DFT results

Fe4P [Pm-3m] by PET-OMat-S (machine-learned potential) => volume of the unit cell (5 atoms) 70.61 Å³, volume per atom 14.12 Å³
Ca3Sc2Cr2As2O5 [I4/mmm] by SevenNet-l3i5 (machine-learned potential) => unit cell volume (28 atoms) 455.6 Å³
BiPdSe [P213] by r2SCAN+rVV10 => conventional cell volume 270.7 Å³, number of formula units Z 4
AuZn13 [C2/m] by r2SCAN => cell volume (28 atoms) 413.0 Å³, volume per atom 14.75 Å³